Calculated properties

According to AM05+U, CdZn2O3 (space group P3m1, #156) has a cell volume of 74.19 Å³, a number of formula units Z of 1 and a volume per atom of 12.37 Å³.
At the DFT (r2SCAN) level, Sr2La2Mn3AlSi4B12 (space group C2) shows a conventional cell volume (Z = 2) of 661.4 Å³ and a volume per atom of 13.78 Å³.
According to PET-OMat-S (machine-learned potential), LaScAl2O6 (space group P4/mmm, #123) has a unit-cell volume of 103.8 Å³ and a number of atoms in the cell of 10.
At the DFT (r2SCAN) level, Ru4Al3Si (space group R-3m, #166) shows a unit cell volume (hexagonal axes, 24 atoms) of 311.0 Å³.
According to DFT (LDA), MoP (space group P63/mmc) has a unit cell volume of 111.8 Å³ and a number of atoms in the cell of 8.
According to DFT (r2SCAN), K2Pb2O3 (space group I213) has a cell volume V (Z = 4) of 603.1 Å³.
At the DFT (LDA) level, clathrate-I Ba4Au3Ge20 shows a volume of the conventional unit cell (Z = 2) of 1215 Å³.
According to PET-OMat-S (machine-learned potential), Nb4AlC3 MAX phase has a volume of the conventional unit cell (16 atoms) of 210.5 Å³.
According to hybrid DFT (HSE06), AgInSe2 (silver indium selenide) (space group Fdd2, #43) has a unit cell volume of 904.0 Å³, a number of atoms in the cell of 32 and a volume per atom of 28.25 Å³.
According to r2SCAN+U, Sr2CoMnO5 (space group Ima2) has a cell volume (36 atoms) of 477.0 Å³ and a volume per atom of 13.25 Å³.
According to DFT (r2SCAN), Ta2RhNi8 (space group C2/m) has a unit cell volume of 262.5 Å³, a number of atoms in the cell of 22 and a volume per atom of 11.93 Å³.
According to DFT (r2SCAN), YSc6S8 (space group Fm-3m, #225) has a conventional cell volume of 1144 Å³ and a number of atoms in the cell of 60.
According to rev-vdW-DF2, Ti2NbAl9 (space group Fmmm) has a cell volume V of 765.6 Å³, a number of atoms in the cell of 48 and a volume per atom of 15.95 Å³.
At the DFT (PBE) level, FeCoPd (space group Pmm2, #25) shows a volume of the conventional unit cell of 77.68 Å³, a number of formula units Z of 2 and a volume per atom of 12.95 Å³.
According to r2SCAN+rVV10, Cs4PtCO3 (space group P-6m2, #187) has a cell volume V (Z = 1) of 238.2 Å³.
At the DFT (PBE) level, cubic perovskite CsCdF3 (space group Pm-3m) shows a cell volume V of 94.73 Å³ and a number of formula units Z of 1.
At the DFT (r2SCAN) level, MgRh2PtB (space group P4/mmm, #123) shows a unit cell volume (Z = 1) of 68.85 Å³ and a volume per atom of 13.77 Å³.
At the r2SCAN+rVV10 level, (Cl2)(AsF6) (space group C2/m) shows a cell volume (36 atoms) of 539.6 Å³.
According to DFT (PBE), Cd5MgTe6 (space group C2/m, #12) has a unit cell volume (Z = 2) of 704.7 Å³.
According to PET-OMat-S (machine-learned potential), NaCl-type tin arsenide has a unit-cell volume (Z = 4) of 194.8 Å³ and a volume per atom of 24.35 Å³.
According to DFT (LDA), VFeRhPt (space group Pmmm) (remark: doubtful) has a unit cell volume (Z = 1) of 50.83 Å³.
According to PET-OMat-S (machine-learned potential), NaH (space group Fm-3m) has a unit-cell volume (Z = 4) of 112.7 Å³.
According to DFT (r2SCAN), Zr6NiSn2 (space group P-62m, #189) has a conventional cell volume (9 atoms) of 193.7 Å³.
At the mBEEF level, LaYSe3 (space group Pnma, #62) shows a volume of the conventional unit cell of 579.6 Å³ and a number of formula units Z of 4.
According to PET-OMAD-S (machine-learned potential), KLiAg6Se4 (space group Cm, #8) has a unit cell volume of 540.9 Å³, a number of formula units Z of 2 and a volume per atom of 22.54 Å³.
At the hybrid DFT (HSE06) level, Zn3Se2Cl2 (space group P-4m2) shows a volume of the unit cell of 182.6 Å³ and a number of formula units Z of 1.
At the GFN1-xTB (tight binding) level, In2GaP3 (space group P3m1) shows a cell volume V of 149.2 Å³ and a number of atoms in the cell of 6.
According to DFT (PBEsol), PbSnS2 (space group R-3m, #166) has a unit cell volume (hexagonal axes) of 296.1 Å³ and a number of formula units Z of 3.
According to GFN1-xTB (tight binding), 2H-tungsten disulfide (space group P6_3/mmc, #194) (remark: doubtful: it relaxed to a cell whose proportions differ from the given one's by over 8%) has a volume of the conventional unit cell of 102.5 Å³, a number of atoms in the cell of 6 and a volume per atom of 17.08 Å³.
According to BEEF-vdW, Sc3MoSn2N2 (space group P3m1, #156) has a unit cell volume (8 atoms) of 132.0 Å³ and a volume per atom of 16.50 Å³.
At the DFT (r2SCAN) level, Sr6CuGa (space group Amm2, #38) shows a volume of the conventional unit cell of 743.2 Å³ and a number of formula units Z of 2.
According to RPBE, Na2W2O7 (space group Cmce) has a unit cell volume (88 atoms) of 1404 Å³ and a volume per atom of 15.95 Å³.